At the hybrid DFT (HSE06) level, triclinic C20H26N4O6S2 [P-1, no. 2] shows a calculated minimum direct band gap of 3.02 eV and a calculated Eg^SOC of 3.02 eV.

At the hybrid DFT (HSE06) level, tetragonal Ac2ONBr [I-4m2, no. 119] shows a calculated minimum direct band gap of 2.66 eV, a calculated Eg^SOC of 1.75 eV and a calculated minimum direct band gap with spin-orbit coupling of 2.61 eV.

At the hybrid DFT (HSE06) level, triclinic YAm3Ti4O12 [P1, no. 1] shows a calculated minimum direct band gap of 0.21 eV.

At the hybrid DFT (HSE06) level, PtPo7O16 [C2] shows a calculated minimum direct band gap of 3.15 eV.

At the r²SCANh level, monoclinic Ag2MgGeSe4 [Pc, no. 7] shows a calculated minimum direct band gap of 1.77 eV, a calculated Eg^SOC of 1.70 eV, a density of 5.06 g/cc and an energy relative to the most stable decomposition products of 5 meV per atom.

According to hybrid DFT (HSE06), monoclinic K3NpSb2Se6 [C2/m, no. 12] has a calculated minimum direct band gap of 2.00 eV.

At the hybrid DFT (HSE06) level, monoclinic Y2WO6 [C2/c, no. 15] shows a calculated minimum direct band gap of 4.19 eV and a calculated Eg^SOC of 4.06 eV.

At the DFT (r2SCAN) level, rhombohedral Cu2FeZr3S8 [R-3m, no. 166] shows a calculated minimum direct band gap of 0.26 eV.

At the hybrid DFT (HSE06) level, monoclinic Cu2HfTeSe2 [C2/m, no. 12] shows a calculated minimum direct band gap of 0.87 eV, a calculated Eg^SOC of 0.74 eV and a calculated minimum direct band gap with spin-orbit coupling of 0.86 eV.

At the DFT (r2SCAN) level, orthorhombic K2MgZnP2 [Ibam, no. 72] shows a calculated minimum direct band gap of 1.68 eV.

According to hybrid DFT (HSE06), rhombohedral LuI3 [R-3, no. 148] has a calculated minimum direct band gap of 4.16 eV, a calculated Eg^SOC of 3.51 eV and a calculated minimum direct band gap with spin-orbit coupling of 3.95 eV. Experimentally, it has a band gap of 4.2 eV.

According to hybrid DFT (HSE06), BaCa2ZnSe4 [Cmcm] has a calculated minimum direct band gap of 2.93 eV and a calculated Eg^SOC of 2.49 eV.

At the r²SCAN+rVV10 level, GaSb3O6 [P21/c] shows a calculated minimum direct band gap of 2.53 eV.

At the hybrid DFT (HSE06) level, orthorhombic BaNiF5 [Immm, no. 71] shows a calculated minimum direct band gap of 3.98 eV.

At the hybrid DFT (HSE06) level, tetragonal Mg2TeSe [P4/mmm, no. 123] shows a calculated minimum direct band gap of 1.67 eV, a calculated Eg^SOC of 1.19 eV and a calculated minimum direct band gap with spin-orbit coupling of 1.42 eV.

According to hybrid DFT (HSE06), monoclinic KBaGd2ONI4 [C2/m, no. 12] has a calculated minimum direct band gap of 2.20 eV and a calculated Eg^SOC of 1.90 eV.